DFT results

Task: estimate the HSE06+SOC result for free carriers (electrons) in cesium hexafluoroarsenate in No. 148.
Answer: maximum power factor divided by relaxation time at 300 K 3.6 ×10¹⁰ W/(m K² s), maximum power factor divided by relaxation time at 600 K 9.4 ×10¹⁰ W/(m K² s) and maximum power factor divided by relaxation time at 900 K 15 ×10¹⁰ W/(m K² s)

Task: estimate the HSE06+SOC result for electrons in Ga4AlSb5 in R3m.
Answer: maximum power factor divided by relaxation time at 300 K 12 ×10¹⁰ W/(m K² s), maximum power factor divided by relaxation time at 600 K 34 ×10¹⁰ W/(m K² s) and maximum power factor divided by relaxation time at 900 K 71 ×10¹⁰ W/(m K² s)

Q: What does r2SCAN+SOC give for holes in CdSe in R3m (remark: The undoped crystal's own electrons and holes change the coefficient by 10 μV/K or more up to 10¹⁸ per cm³ at 900 K, and the second set's often at heavier doping and lower temperature too. Those values hang on the gap, and on giving electrons and holes the same relaxation time. r2SCAN usually makes a gap too narrow. HSE06 gives these bands a gap of 1.44 eV)?
A: The maximum power factor divided by relaxation time at 300 K is 5.9 ×10¹⁰ W/(m K² s), the maximum power factor divided by relaxation time at 600 K is 16 ×10¹⁰ W/(m K² s) and the maximum power factor divided by relaxation time at 900 K is 32 ×10¹⁰ W/(m K² s).

Task: estimate the r2SCAN+SOC result for p-type transport in ZnIn2SnSb4 in No. 121 (remark: The undoped crystal's own electrons and holes change the coefficient by 10 μV/K or more up to 10¹⁹ per cm³ at 300 K, up to 10¹⁹ at 600 K and up to 10²⁰ at 900 K, and the second set's often at heavier doping and lower temperature too. Those values, of which some even have their sign reversed, hang on the gap, and on giving electrons and holes the same relaxation time. r2SCAN usually makes a gap too narrow. HSE06 gives these bands a gap of 0.22 eV).
Answer: maximum power factor divided by relaxation time at 300 K 3.8 ×10¹⁰ W/(m K² s), maximum power factor divided by relaxation time at 600 K 13 ×10¹⁰ W/(m K² s) and maximum power factor divided by relaxation time at 900 K 30 ×10¹⁰ W/(m K² s)

Task: estimate the HSE06+SOC result for p-type transport in Bi2ZnZrO6 in No. 146.
Answer: maximum power factor divided by relaxation time at 300 K 33 ×10¹⁰ W/(m K² s), maximum power factor divided by relaxation time at 600 K 44 ×10¹⁰ W/(m K² s) and maximum power factor divided by relaxation time at 900 K 44 ×10¹⁰ W/(m K² s)

Q: What does r2SCAN+SOC give for p-type transport in monoclinic yttrium borate?
A: The maximum power factor divided by relaxation time at 300 K is 16 ×10¹⁰ W/(m K² s).

Task: estimate the r2SCAN+SOC result for electrons in In2Te5 in I4/m (remark: The undoped crystal's own electrons and holes change the coefficient by 10 μV/K or more up to 10¹⁸ per cm³ at 900 K, and the second set's often at heavier doping and lower temperature too. Those values hang on the gap, and on giving electrons and holes the same relaxation time. r2SCAN usually makes a gap too narrow. HSE06 gives these bands a gap of 1.45 eV).
Answer: largest ratio of power factor to scattering time at 300 K with a thermopower of at least 100 μV/K in magnitude 17 ×10¹⁰ W/(m K² s)

Q: What does HSE06+SOC give for p-type transport in Hg2GeSe4 in No. 82?
A: The maximum power factor divided by relaxation time at 300 K is 9.7 ×10¹⁰ W/(m K² s), the maximum power factor divided by relaxation time at 600 K is 32 ×10¹⁰ W/(m K² s) and the maximum power factor divided by relaxation time at 900 K is 55 ×10¹⁰ W/(m K² s).

Task: estimate the r2SCAN+SOC result for free carriers (electrons) in TaRhSi in No. 62 (remark: The undoped crystal's own electrons and holes change the coefficient by 10 μV/K or more up to 10²¹ per cm³ at 300 K, up to 10²¹ at 600 K and up to 10²¹ at 900 K, and the second set's often at heavier doping and lower temperature too. Those values, of which some even have their sign reversed, hang on the overlap, and on giving electrons and holes the same relaxation time. HSE06 gives these bands no gap).
Answer: maximum power factor divided by relaxation time at 300 K 0.57 ×10¹⁰ W/(m K² s), maximum power factor divided by relaxation time at 600 K 0.80 ×10¹⁰ W/(m K² s) and maximum power factor divided by relaxation time at 900 K 1.4 ×10¹⁰ W/(m K² s)

Q: What does HSE06+SOC give for free carriers (electrons) in CaCu2O4 in No. 53?
A: The maximum power factor divided by relaxation time at 300 K is 27 ×10¹⁰ W/(m K² s), the maximum power factor divided by relaxation time at 600 K is 48 ×10¹⁰ W/(m K² s) and the maximum power factor divided by relaxation time at 900 K is 59 ×10¹⁰ W/(m K² s).

Q: What does r2SCAN+SOC give for electrons in ZnInGaTe4 in I-4?
A: The maximum power factor divided by relaxation time at 300 K is 9.1 ×10¹⁰ W/(m K² s), the maximum power factor divided by relaxation time at 600 K is 31 ×10¹⁰ W/(m K² s) and the maximum power factor divided by relaxation time at 900 K is 57 ×10¹⁰ W/(m K² s).

Q: What does HSE06+SOC give for holes in Sc6WO12 in R-3?
A: The maximum power factor divided by relaxation time at 300 K is 14 ×10¹⁰ W/(m K² s), the maximum power factor divided by relaxation time at 600 K is 23 ×10¹⁰ W/(m K² s) and the maximum power factor divided by relaxation time at 900 K is 26 ×10¹⁰ W/(m K² s).